DFT results

r2SCAN shifted to the HSE06 gap run on RbLi(NO3)2 [C2/c] finished: n∞ = 1.55, optical permittivity ε_opt = 2.39, refractive index n (λ = 589 nm) = 1.56, optical anisotropy Δn in the long-wavelength limit = 0.260, Δn(589 nm) = 0.277, Abbe number (νd) = 43
r2SCAN shifted to the HSE06 gap + SOC run on Cs2NaIrF6 [R-3m, #166] finished: n∞ = 1.57, optical permittivity ε_opt = 2.45, refractive index n (λ = 589 nm) = 1.58, optical anisotropy Δn in the long-wavelength limit = 0.003, Δn(589 nm) = 0.003, Abbe number (νd) = 75
r2SCAN shifted to the HSE06 gap run on LaZn3P3 [Pnma, #62] finished: n∞ = 3.63, optical permittivity ε_opt = 13.2, refractive index n (λ = 589 nm) = 4.26, optical anisotropy Δn in the long-wavelength limit = 0.131, Δn(589 nm) = 0.241, direct absorption edge (α = 1 μm⁻¹) = 1.05 eV
r2SCAN shifted to the HSE06 gap run on Sr2Ag2F7 [C2/m, #12] finished: n∞ = 1.95, optical permittivity ε_opt = 3.79, optical anisotropy Δn in the long-wavelength limit = 1.180, Δn(589 nm) = 1.285, direct absorption edge (α = 1 μm⁻¹) = 1.36 eV, theoretical optical absorption onset relative to Eg = 0.00 eV
r2SCAN shifted to the HSE06 gap run on CmP3O9·3H2O [P-6, #174] finished: n∞ = 1.58, optical permittivity ε_opt = 2.51, refractive index n (λ = 589 nm) = 1.60, optical anisotropy Δn in the long-wavelength limit = 0.050, Δn(589 nm) = 0.052, Abbe number (νd) = 84
r2SCAN shifted to the HSE06 gap run on NbSeBr [R3m, #160] finished: n∞ = 2.97, optical permittivity ε_opt = 8.83, refractive index n (λ = 589 nm) = 2.94, optical anisotropy Δn in the long-wavelength limit = 0.126, Δn(589 nm) = 0.148, direct absorption edge (α = 1 μm⁻¹) = 1.40 eV
r2SCAN+rVV10 shifted to the HSE06 gap run on UTe2Br2 [C2/m] finished: n∞ = 2.91, optical permittivity ε_opt = 8.48, refractive index n (λ = 589 nm) = 3.15, optical anisotropy Δn in the long-wavelength limit = 0.570, Δn(589 nm) = 1.409, direct absorption edge (α = 1 μm⁻¹) = 1.05 eV
r2SCAN+rVV10 shifted to the HSE06 gap run on C11H8BrN3O3 [P2_1, #4] finished: n∞ = 1.80, optical permittivity ε_opt = 3.24, refractive index n (λ = 589 nm) = 1.86, optical anisotropy Δn in the long-wavelength limit = 0.310, Δn(589 nm) = 0.326, Abbe number (νd) = 17
r2SCAN+rVV10 shifted to the HSE06 gap run on C18H10ClN3O3 [P-1, #2] finished: n∞ = 1.78, optical permittivity ε_opt = 3.17, refractive index n (λ = 589 nm) = 1.83, optical anisotropy Δn in the long-wavelength limit = 0.340, Δn(589 nm) = 0.384, Abbe number (νd) = 23
r2SCAN shifted to the HSE06 gap run on Na4V2O7 [C2/m, #12] finished: n∞ = 1.79, optical permittivity ε_opt = 3.22, refractive index n (λ = 589 nm) = 1.84, optical anisotropy Δn in the long-wavelength limit = 0.110, Δn(589 nm) = 0.115, Abbe number (νd) = 26
r2SCAN+U shifted to the HSE06 gap run on CeB2O4F [Pbca, #61] finished: n∞ = 1.64, optical permittivity ε_opt = 2.69, refractive index n (λ = 589 nm) = 1.65, optical anisotropy Δn in the long-wavelength limit = 0.069, Δn(589 nm) = 0.071, Abbe number (νd) = 82
r2SCAN shifted to the HSE06 gap run on CsRbPdF6 [P3m1, #156] finished: n∞ = 1.63, optical permittivity ε_opt = 2.66, refractive index n (λ = 589 nm) = 1.65, optical anisotropy Δn in the long-wavelength limit = 0.026, Δn(589 nm) = 0.027, Abbe number (νd) = 37
r2SCAN shifted to the HSE06 gap run on Ca2BeSi2O7 [P-42_1m, #113] finished: n∞ = 1.66, optical permittivity ε_opt = 2.77, refractive index n (λ = 589 nm) = 1.68, optical anisotropy Δn in the long-wavelength limit = 0.019, Δn(589 nm) = 0.019, Abbe number (νd) = 72; vs observed: refractive index 1.664 (gugiaite, at 589 nm, single value)
r2SCAN shifted to the HSE06 gap run on Li3Tb2YSe6 [C2/m, #12] finished: n∞ = 2.47, optical permittivity ε_opt = 6.08, refractive index n (λ = 589 nm) = 2.64, optical anisotropy Δn in the long-wavelength limit = 0.105, Δn(589 nm) = 0.143, direct absorption edge (α = 1 μm⁻¹) = 3.47 eV
r2SCAN+rVV10 shifted to the HSE06 gap run on ordered Rb0.5K0.5SbS2 [C2, #5] finished: n∞ = 2.36, optical permittivity ε_opt = 5.55, refractive index n (λ = 589 nm) = 2.57, optical anisotropy Δn in the long-wavelength limit = 0.545, Δn(589 nm) = 0.742, direct absorption edge (α = 1 μm⁻¹) = 2.54 eV
r2SCAN shifted to the HSE06 gap + SOC run on RbTl(HF2)2 [I422, #97] finished: n∞ = 1.58, optical permittivity ε_opt = 2.50, refractive index n (λ = 589 nm) = 1.60, optical anisotropy Δn in the long-wavelength limit = 0.005, Δn(589 nm) = 0.005, Abbe number (νd) = 40
r2SCAN shifted to the HSE06 gap run on Ra2YbAmO6 [Fm-3m, #225] finished: n∞ = 2.08, optical permittivity ε_opt = 4.32, refractive index n (λ = 589 nm) = 2.14, Abbe number (νd) = 22, direct absorption edge (α = 1 μm⁻¹) = 3.20 eV, theoretical optical absorption onset relative to Eg = 0.14 eV
r2SCAN shifted to the HSE06 gap run on CaCuRhF6 [P4_2nm, #102] finished: n∞ = 2.23, optical permittivity ε_opt = 4.98, refractive index n (λ = 589 nm) = 1.86, optical anisotropy Δn in the long-wavelength limit = 0.139, Δn(589 nm) = 0.090, direct absorption edge (α = 1 μm⁻¹) = 1.75 eV
r2SCAN shifted to the HSE06 gap run on HfZr2Ni4Bi2Sb2 [I-42m] finished: n∞ = 4.24, optical permittivity ε_opt = 18.0, refractive index n (λ = 589 nm) = 5.27, optical anisotropy Δn in the long-wavelength limit = 0.076, Δn(589 nm) = 0.202, direct absorption edge (α = 1 μm⁻¹) = 1.35 eV
r2SCAN+U shifted to the HSE06 gap run on LaCrRuO6 [P-1, #2] finished: n∞ = 2.43, optical permittivity ε_opt = 5.90, refractive index n (λ = 589 nm) = 2.83, optical anisotropy Δn in the long-wavelength limit = 0.341, Δn(589 nm) = 0.760, direct absorption edge (α = 1 μm⁻¹) = 2.21 eV
r2SCAN shifted to the HSE06 gap run on Zn4B6O12Se [I-43m, #217] finished: n∞ = 1.79, optical permittivity ε_opt = 3.22, refractive index n (λ = 589 nm) = 1.81, Abbe number (νd) = 56, direct absorption edge (α = 1 μm⁻¹) = 6.21 eV, theoretical optical absorption onset relative to Eg = 0.01 eV
r2SCAN shifted to the HSE06 gap run on La2BeGa2O7 [P-42_1m, #113] finished: n∞ = 1.88, optical permittivity ε_opt = 3.52, refractive index n (λ = 589 nm) = 1.90, optical anisotropy Δn in the long-wavelength limit = 0.018, Δn(589 nm) = 0.018, Abbe number (νd) = 44
r2SCAN+rVV10 shifted to the HSE06 gap run on Rb2PtSe2 [Immm] finished: n∞ = 2.35, optical permittivity ε_opt = 5.52, refractive index n (λ = 589 nm) = 2.53, optical anisotropy Δn in the long-wavelength limit = 0.633, Δn(589 nm) = 0.840, direct absorption edge (α = 1 μm⁻¹) = 2.75 eV
r2SCAN+U shifted to the HSE06 gap run on Tl3MoF7 [Cm] finished: n∞ = 1.85, optical permittivity ε_opt = 3.43, refractive index n (λ = 589 nm) = 1.90, optical anisotropy Δn in the long-wavelength limit = 0.040, Δn(589 nm) = 0.049, Abbe number (νd) = 22
r2SCAN shifted to the HSE06 gap run on Na2In2B2P4O16(OH)2 [P2_1/c, #14] finished: n∞ = 1.60, optical permittivity ε_opt = 2.57, refractive index n (λ = 589 nm) = 1.61, optical anisotropy Δn in the long-wavelength limit = 0.016, Δn(589 nm) = 0.016, Abbe number (νd) = 77
r2SCAN+rVV10 shifted to the HSE06 gap run on C16H14N4NiO6S4 [P-1, #2] finished: n∞ = 1.97, optical permittivity ε_opt = 3.88, refractive index n (λ = 589 nm) = 2.10, optical anisotropy Δn in the long-wavelength limit = 0.696, Δn(589 nm) = 0.880, Abbe number (νd) = 6.1
r2SCAN+U shifted to the HSE06 gap run on SrMnTi(PO4)3 [Cc, #9] finished: n∞ = 1.78, optical permittivity ε_opt = 3.18, refractive index n (λ = 589 nm) = 1.84, optical anisotropy Δn in the long-wavelength limit = 0.053, Δn(589 nm) = 0.059, Abbe number (νd) = 15
r2SCAN shifted to the HSE06 gap run on Ca3Cu2O4Cl2 [I4/mmm, #139] finished: n∞ = 2.12, optical permittivity ε_opt = 4.51, refractive index n (λ = 589 nm) = 2.26, optical anisotropy Δn in the long-wavelength limit = 0.389, Δn(589 nm) = 0.535, Abbe number (νd) = 9.4
r2SCAN shifted to the HSE06 gap + SOC run on K2Li4UO6 [P-3m1, #164] finished: n∞ = 1.76, optical permittivity ε_opt = 3.09, refractive index n (λ = 589 nm) = 1.79, optical anisotropy Δn in the long-wavelength limit = 0.007, Δn(589 nm) = 0.010, Abbe number (νd) = 38
r2SCAN+rVV10 shifted to the HSE06 gap run on Sr2SiS4 [Ama2] finished: n∞ = 2.12, optical permittivity ε_opt = 4.51, refractive index n (λ = 589 nm) = 2.19, optical anisotropy Δn in the long-wavelength limit = 0.036, Δn(589 nm) = 0.039, Abbe number (νd) = 23
r2SCAN shifted to the HSE06 gap + SOC run on AcBi2O4Br [P4/mmm] finished: n∞ = 2.32, optical permittivity ε_opt = 5.40, refractive index n (λ = 589 nm) = 2.47, optical anisotropy Δn in the long-wavelength limit = 0.219, Δn(589 nm) = 0.278, direct absorption edge (α = 1 μm⁻¹) = 2.78 eV
r2SCAN shifted to the HSE06 gap run on SrSO4 [Pnma, #62] finished: n∞ = 1.61, optical permittivity ε_opt = 2.59, refractive index n (λ = 589 nm) = 1.62, optical anisotropy Δn in the long-wavelength limit = 0.016, Δn(589 nm) = 0.017, Abbe number (νd) = 82; vs observed: refractive index 1.62 (celestite, at 589 nm, birefringent), size of the birefringence 0.009 (celestine, at 589 nm, gamma minus alpha)